Computed values

crystal, space group, system, method, result
La2OSe2, Cmc21, -, r2SCAN+rVV10 shifted to the HSE06 gap, refractive index for 589 nm light polarised parallel to the a-axis 2.64; refractive index for 589 nm light polarised parallel to the b-axis 2.61; index of refraction along c at a wavelength of 589 nm 2.64
Ag3Al, P4/mmm, "neutral Al-site vacancy, 32-atom cell", OFR2, electronic DOS in a window of about ±0.4 eV centered on the Fermi energy 0.289 states/eV per atom